Task: estimate the PBEsol result for gallium(III) nitride (GaN).
Answer: volume of the unit cell 45.48 Å³ and number of atoms in the cell 4

Task: estimate the PBE0 result for rock-salt CaTe (Fm-3m).
Answer: volume of the unit cell (8 atoms) 259.8 Å³

Task: estimate the PBEsol result for ordered BeCd0.5Zn0.5Se2 (Amm2, no. 38).
Answer: volume of the unit cell 332.3 Å³, number of atoms in the cell 16 and volume per atom 20.77 Å³

Q: What does PBE give for SnGeO4 (Pmn21, no. 31)?
A: The volume of the unit cell is 135.9 Å³ and the number of formula units Z is 2.

Q: What does PBE give for ordered ZnSe0.5Te0.5 (P3m1, no. 156)?
A: The volume of the unit cell is 106.2 Å³, the number of atoms in the cell is 4 and the volume per atom is 26.56 Å³.

Task: estimate the r²SCAN+D3(BJ) result for Bi3S3Te2 (I4/mmm, no. 139).
Answer: volume of the unit cell 856.6 Å³ and number of atoms in the cell 32

Q: What does PET-OMat-S (machine-learned potential) give for ZrMoN2 (P4/mmm, no. 123)?
A: The volume of the unit cell (4 atoms) is 44.46 Å³.

Task: estimate the r²SCAN+U result for UK2Cl6 (P-1, no. 2).
Answer: volume of the unit cell 291.4 Å³ and number of formula units Z 1